We ran r²SCAN on CrO₅Se (P1̄) (at 600 kelvin) and found that its lattice thermal conductivity is 2.4 W/(m K), its isotopically pure lattice thermal conductivity is 2.4 W/(m K), its lattice thermal conductivity in 100 nm grains is 2.2 W/(m K), its lattice thermal diffusivity is 0.77 mm²/s, its isochoric heat capacity is 3.08 MJ/(m³ K) and its heat capacity weighted anharmonic linewidth percent of frequency is 6.2.
When Mg on Hf's site next to W on Hf's site in HfZrO4 (Pc) (an ordered alloy) is calculated with HSE, the net spin moment (charge +1) is 1 μB, the net spin moment (charge 0) is 0 μB, the net spin moment (charge -1) is 1 μB, the net spin moment (charge -2) is 2 μB and the net spin moment (charge -3) is 3 μB.
We ran r²SCAN on sabinaite (Na₄Zr₂TiO₁₆C₄) and found that its mean electron effective mass is 3.40 m_e.
We ran r²SCAN on AlCoPt₂ (I4/mmm) and found that its mean Bader basin volume (Pt) is 19.8 Å³, its mean Bader basin volume (Co) is 10.6 Å³ and its mean Bader basin volume (Al) is 5.0 Å³.
When V₆Cu₁₁O₂₆ (P1̄) (at 600 kelvin) is calculated with r²SCAN, the median free path (heat carriers) is 8.1 nm, the median speed (heat carriers) is 2.7 km/s and the median lifetime (heat carriers) is 2.7 ps.
When AlIrMnTa (F4̄3m) (under uniaxial strain of +0.75% in the [111] direction) is calculated with LAK, the energy relative to the unstrained cell is 0.891 meV/atom and the uniaxial stress, positive in tension is 2.719 GPa.
When Sc₂Ba₃TeO₉ (P6₃mc) is calculated with r²SCAN, the electronic permittivity is 3.97, the ionic permittivity is 19.5, the refractive index is 1.99, the birefringence is 0.012, the reflectance below the gap is 0.110 and the electronic polarisability is 26.0 Å³ per formula unit.
We ran r2SCAN+rVV10 on BaBiS2F (P4/nmm) (remark: has imaginary modes) and found that its most imaginary phonon frequency is -119 cm-1, its highest phonon frequency is 374 cm-1 and its highest longitudinal phonon frequency at gamma is 374 cm-1.
We ran r2SCAN+SOC on holes in Ag₃LiO₂ (Ibam) (remark: The undoped crystal's own electrons and holes change the coefficient by 10 μV/K or more up to 10¹⁸ per cm³ at 900 K, and the second set's often at heavier doping and lower temperature too. Those values hang on the gap, and on giving electrons and holes the same relaxation time. r2SCAN usually makes a gap too narrow. HSE06 gives these bands a gap of 1.83 eV) and found that its Seebeck coefficient at 300 K (doping 1e+18 per cm³) is 481 μV/K, its Seebeck coefficient at 300 K (doping 1e+19 per cm³) is 288 μV/K, its Seebeck coefficient at 300 K (doping 1e+20 per cm³) is 129 μV/K and its Seebeck coefficient at 300 K (doping 1e+21 per cm³) is 70 μV/K.
We ran r2SCAN+rVV10 on ZnK₂Te₂ (P4₂/mcm) and found that its shear modulus is 9.6 GPa and its Young's modulus is 24.9 GPa.
We ran HSEsol on CaAl2Te4 (P4/nbm) and found that its volume is 30.4 Å³/atom.
When lead occupying Ge or Si lattice sites at the interface of Si₀.₇₅Ge₀.₂₅ on (110)-oriented silicon (1.19 x 10^14 cm^-2) is calculated with r²SCAN (remark: the alloy is an ordered stand-in), the segregation energy (from the interior of Si) is -0.02 eV, the segregation energy (from the interior of Si0.75Ge0.25) is -0.03 eV, the partition energy (inside Si0.75Ge0.25 less inside Si) is 0.01 eV and the shift of the band offsets (Si0.75Ge0.25 less Si) is 0.00 eV.